Computed values

Crystal, Symmetry, Method, Vzz(Ga) [×10²¹ V/m²], Asymmetry parameter η of the Ga EFG tensor, Magnitude of CQ(Ga) [MHz], Position of the highest-frequency peak in the gallium NQR spectrum [MHz], Vzz(Sn) [×10²¹ V/m²], Asymmetry parameter η of the Sn EFG tensor
HgGa₂SnCl₈, "R-3m, #166", r2SCAN+rVV10, -2.29, 0.00, 9.48, 4.74, -6.07, 0.00